DFT results

formula	space group	case	theory	remark	result
monoclinic HfO2	-	Al–N complex (Al_Hf–N_O)	DFT-r2SCAN	-	(3+/2+) defect level above the top of the valence band 0.74 eV; (2+/2-) defect level above the top of the valence band 1.57 eV
glassy Al25Hf12.5O62.5 (at.%)	-	holes trapped by the film itself, mean over sites	DFT-r2SCAN	the same calculation in HSE06 failed its lab check; a learned potential made the glass	(2+/+) defect level above the top of the valence band -0.22 eV; (+/0) defect level above the top of the valence band 0.14 eV; (2+/0) defect level above the top of the valence band -0.04 eV
CaAgSbTe3	P2_1/m, #11	substitutional Co impurity at the Sb site	DFT-HSE06	further charges may be stable	(-/2-) defect level above the top of the valence band 0.86 eV; (-/2-) defect level below the bottom of the conduction band 0.36 eV
Ag2InAlTe4	I-4, #82	Al vacancy	r2SCAN+rVV10 with HSE06 band edges	-	(0/-) defect level above the top of the valence band 0.46 eV; (0/-) defect level below the bottom of the conduction band 1.06 eV; (-/2-) defect level above the top of the valence band 0.81 eV; (-/2-) defect level below the bottom of the conduction band 0.71 eV; (2-/3-) defect level above the top of the valence band 1.00 eV; (2-/3-) defect level below the bottom of the conduction band 0.52 eV
Pb2ZrTiO6	R3m, #160	substitutional Ta impurity at the Pb site, site 3a at 0 0 0	DD-RSH-CAM	further charges may be stable	(3+/2+) defect level above the top of the valence band 2.82 eV; (3+/2+) defect level below the bottom of the conduction band 1.54 eV; (2+/+) defect level above the top of the valence band 4.01 eV; (2+/+) defect level below the bottom of the conduction band 0.34 eV
Ba3Sn2P4	P2_1/c, #14	substitutional S impurity at the P site, site 4e at 0.07 0.68 0.2	DFT-HSE06	further charges may be stable	(+/-) defect level above the top of the valence band 1.27 eV; (+/-) defect level below the bottom of the conduction band 0.07 eV
BaLa2ZnS5	I4/mcm, #140	S vacancy, site 4c at 0 0 0	r2SCAN with HSE06 band edges	further charges may be stable	(2+/+) defect level above the top of the valence band 2.16 eV; (2+/+) defect level below the bottom of the conduction band 0.17 eV
rock-salt CdO	-	native Cd interstitial	DFT-HSE06	further charges may be stable	(2+/+) defect level above the top of the valence band 0.87 eV; (2+/+) defect level below the bottom of the conduction band 0.03 eV; (+/0) defect level above the top of the valence band 0.90 eV; (+/0) defect level below the bottom of the conduction band 0.00 eV
Y3CuGeS7	P6_3, #173	substitutional Zr impurity at the Y site	r2SCAN with HSE06 band edges	-	(+/0) defect level above the top of the valence band 2.07 eV; (+/0) defect level below the bottom of the conduction band 0.79 eV; (0/3-) defect level above the top of the valence band 2.45 eV; (0/3-) defect level below the bottom of the conduction band 0.41 eV
InSiO3	P-31m, #162	H at an interstitial site	DD-RSH-CAM	-	(+/-) defect level above the top of the valence band 4.23 eV; (+/-) defect level below the bottom of the conduction band 1.55 eV
CdZn2S3	Cc, #9	S-on-Zn antisite, site 4a at 0.0 0.25 0.5	r2SCAN with HSE06 band edges	-	(2+/+) defect level above the top of the valence band 0.25 eV; (2+/+) defect level below the bottom of the conduction band 2.57 eV; (+/0) defect level above the top of the valence band 0.81 eV; (+/0) defect level below the bottom of the conduction band 2.01 eV; (0/-) defect level above the top of the valence band 1.80 eV; (0/-) defect level below the bottom of the conduction band 1.01 eV
ilmenite-type TiSnO3	R-3, #148	native Sn interstitial	DFT-HSE06	further charges may be stable	(2+/+) defect level above the top of the valence band 1.23 eV; (2+/+) defect level below the bottom of the conduction band 0.66 eV
Hf2RhIrAs2	Pm, #6	substitutional N impurity at the As site, site 1b at 0.12 0.5 0.88	DD-RSH-CAM	-	(0/-) defect level above the top of the valence band 0.04 eV; (0/-) defect level below the bottom of the conduction band 0.44 eV
α-Al2O3	R-3c	Ca on Al's site next to N on O's site	DFT-r2SCAN	-	(0/-) defect level above the top of the valence band 1.35 eV; (-/2-) defect level above the top of the valence band 3.45 eV
Ag2Al2Te3Se	C2, #5	substitutional Mg impurity at the Al site	r2SCAN+rVV10 with HSE06 band edges	-	(0/-) defect level above the top of the valence band 0.06 eV; (0/-) defect level below the bottom of the conduction band 2.00 eV
NaPbB5O9	P2_1/c, #14	substitutional Fe impurity at the Na site	DFT-HSE06	-	(2-/3-) defect level above the top of the valence band 5.74 eV; (2-/3-) defect level below the bottom of the conduction band 0.20 eV